Computed values

CaAuZn₂ (space group Cmcm)
functional: DFT-r2SCAN
volume: 19.4 Å³/atom

Sr₃CdBr₈ (space group C222)
functional: r2SCAN+rVV10
energy above hull: 81 meV/atom
cohesive energy: 3.58 eV/atom
density: 3.74 g/cm³

LiGaO2 (space group Pnma)
functional: r2SCAN+rVV10
computed band gap: 3.78 eV
measured: LiGaO2 (Pna21): band gap = 5.2 eV

CaMgSi₂O₆ (space group C2/c)
functional: DFT-r2SCAN
highest polar longitudinal frequency: 1120 cm-1

Sc₃GaC (space group Pm3̄m), p-type conduction
functional: HSE06+SOC
highest power factor over relaxation time (300 K): 6.8 ×10¹⁰ W/(m K² s)
highest power factor over relaxation time (600 K): 22 ×10¹⁰ W/(m K² s)
highest power factor over relaxation time (900 K): 36 ×10¹⁰ W/(m K² s)

Ag2BiSbSe4 (space group Imma), Bi vacancy, in the growth that favours it most
functional: r2SCAN with HSE06 band edges
formation energy with Fermi level at valence band top (charge 0): 0.46 eV
formation energy with Fermi level at valence band top (charge -1): 0.46 eV
formation energy with Fermi level at valence band top (charge -2): 0.46 eV
formation energy with Fermi level at valence band top (charge -3): 0.47 eV

face-centered cubic Rh, Zr_Rh center, 1 of 27 replaced
functional: DFT-HSE06
density of states within about 0.4 eV of the Fermi level: 0.913 states/eV per atom

GeO2 (space group I-4m2), at 300 K
functional: DFT-r2SCAN
cubic forces at classical thermal displacements percent of harmonic: 15

TiPd₂Zn (space group I4/mmm)
functional: revTPSS
density of states within about 0.2 eV of the Fermi level: 0.659 states/eV per atom
mean Fermi velocity: 1.731 10⁵ m/s

Ti5ZnIn2 (space group I4/mmm)
functional: DFT-r2SCAN
states at the Fermi level: 0.90 per eV per atom

Pb₅ZnSe₂Te₄ (space group P3m1)
functional: r2SCAN+SOC
computed band gap: 0.35 eV

pentlandite Co₉S₈
functional: DFT-r2SCAN
plasma frequency: 2.09 eV
rms Fermi velocity: 2.83 ×10⁵ m/s
resistivity times mean free path: 32.7 ×10⁻¹⁶ Ω m²

stannite-type Cu₂ZnGeSe₄, -3.6% strain along [100], no Poisson relaxation
functional: DFT-HSE06
computed band gap: 0.94 eV
measured: unstrained Cu2ZnGeSe4 (phase not stated): band gap = 1.6 eV (direct)

WFe₃ (space group Immm)
functional: DFT-r2SCAN
unscreened plasma energy of free electrons: 4.64 eV
least unscreened plasma energy over polarisations: 4.30 eV
lowest plasmon: 17.33 eV
sunlight absorbed by an opaque piece: 41 %
daylight through a 10 nm film: 16 %
width of hyperbolic range: 0.00 eV

ZnS (space group P6₃mc), under an applied pressure of 2.5 GPa
functional: GLLB-SC
computed band gap: 3.73 eV
measured: ZnS (sphalerite, F-43m) at ambient pressure: band gap = 3.6 eV

β-gallia-structured gallium oxide (100) covered by titanium(0001)
functional: r2SCAN+rVV10
remark: the interface didn't stay intact; this method failed its lab check
work of separation: 3.42 J/m²
work of adhesion (at most twice the metal's surface energy): 3.42 J/m²
contact angle: 65 degrees

Sc₆C₂Sb₃ (space group I4/mmm)
functional: DFT-r2SCAN
interband ε2 (3 eV): 15
interband ε2 (5 eV): 9.2

SrZn₂(AsO₄)₂ (space group P2₁/c), Vac_As center, lattice site 4e (0.45, 0.7, 0.06), growth environment where the defect forms most readily
functional: r2SCAN with HSE06 band edges
formation energy with Fermi level at valence band top (charge -3): 16.30 eV
formation energy with Fermi level at valence band top (charge -4): 21.43 eV
formation energy with Fermi level at valence band top (charge -5): 25.94 eV

CuHf₂Bi₃ (space group P4̄m2), neutral Biᵢ center, relative to the pure elements, supercell of 24 atoms
functional: SG4
remark: doubtful: it includes the strain energy of another functional's geometry
formation energy: 0.07 eV

RbMgInO₃ (space group Cmcm)
functional: DFT-r2SCAN
distance to the next valence band: 0.00 eV

monoclinic Ba₂TiO₄, Sm_Ba center, Wyckoff position 4e at (0.03, -0.0, 0.3)
functional: r2SCAN with HSE06 band edges
unpaired electrons outside 4f shells (charge +1): 0.00
unpaired electrons outside 4f shells (charge 0): 1
unpaired electrons outside 4f shells (charge -1): 0.00
unpaired electrons outside 4f shells (charge -2): 1

C₁₄H₁₄N₄Se₆ (space group P1̄)
functional: r2SCAN+D3(BJ)-ATM
formation energy: 0.04 eV/atom

scheelite-type BaWO₄, biaxial ε_∥ = +2%, (100) plane
functional: HSE06+BSE
binding energy of the lowest direct exciton: 2.099 eV
energy of the lowest bright exciton: 4.619 eV
refractive index at 589 nm with excitons: 1.908
measured: unstrained BaWO4 (tetragonal, I41/a): refractive index = 1.84 (at 1064 nm)

LiGeVTe₃ (space group P2₁/m)
functional: DFT-HSE06
computed least direct gap: 0.58 eV
computed band gap with spin-orbit coupling: 0.43 eV